DFT results

We ran GGA-PBEsol on La3Ni2O6 (I4/mmm) and found that its unit cell volume is 294.0 Å³, its number of formula units Z is 2 and its volume per atom is 13.36 Å³.

When Zr₆PdTe₂ (P-62m, no. 189) is calculated with GGA-PBEsol, the unit cell volume is 190.7 Å³ and the number of formula units Z is 1.

We ran MACE-MPA-0 (machine-learned potential) on RhCo₂Pt₂Al₅ (P4/mmm, no. 123) and found that its unit cell volume is 131.7 Å³ and its number of formula units Z is 1.

We ran PET-OMat-S (machine-learned potential) on RbGaTe₂ (P6₃/mmc, no. 194) and found that its unit cell volume (8 atoms) is 270.6 Å³.